Calculated properties

vanadium tungsten boride VW4B3 (I4/mcm), partner: Cu(001)
functional: DFT (r2SCAN)
r²SCAN adhesion energy per unit area on copper (001): 4.15 J/m²